Simulation summary

Calculations on Nb12RuIn3 (Pmmm) with r²SCAN yield a closest Nb–Nb contact distance of 2.45 Å, a shortest Nb–Ru bond length of 2.85 Å and a shortest Nb–In bond length of 2.92 Å.
With r²SCAN, we obtain for Y4Ru2Ag (R-3m) a shortest Y–Ru bond length of 2.88 Å and a shortest Y–Ag bond length of 3.03 Å.
Calculations on Zn2P2S6 (P-1) with r2SCAN+rVV10 yield a shortest P–S bond length of 2.00 Å and a shortest Zn–S bond length of 2.30 Å.
Calculations on CaAsP (Pm) with r²SCAN yield a shortest As–P bond length of 2.38 Å, a shortest Ca–P bond length of 2.99 Å and a shortest Ca–As bond length of 3.00 Å.
With r²SCAN, we obtain for Ag7Zr6F31 (R-3) a shortest Zr–F bond length of 2.06 Å, a shortest Ag–F bond length of 2.44 Å and a closest F–F contact distance of 2.63 Å.
Calculations on Ca3Al (Pnma) with r²SCAN yield a shortest Ca–Al bond length of 3.21 Å.
With r2SCAN+U, we obtain for Ca2MnTaO6 (P-1) a shortest Mn–O bond length of 1.90 Å, a shortest Ta–O bond length of 1.96 Å and a shortest Ca–O bond length of 2.34 Å.
With r²SCAN, we obtain for Ag2Au8Al (C2/m) a shortest Au–Al bond length of 2.75 Å, a closest Au–Au contact distance of 2.81 Å and a shortest Ag–Au bond length of 2.88 Å.
Calculations on MgPd2Zn2Ga2 (R-3m) with r²SCAN yield a shortest Pd–Ga bond length of 2.50 Å, a shortest Pd–Zn bond length of 2.55 Å and a shortest Mg–Zn bond length of 2.75 Å.
Calculations on NbNiTe2 (P21/c) with r2SCAN+rVV10 yield a closest Ni–Ni contact distance of 2.50 Å, a shortest Ni–Te bond length of 2.54 Å and a shortest Ni–Nb bond length of 2.66 Å.
With r²SCAN, we obtain for CrRu2Zn (P4/mmm) a shortest Cr–Ru bond length of 2.54 Å and a shortest Ru–Zn bond length of 2.61 Å.
Calculations on Cs3AuCl2 (Immm) with r2SCAN+rVV10 yield a shortest Cs–Cl bond length of 3.44 Å and a shortest Cs–Au bond length of 3.49 Å.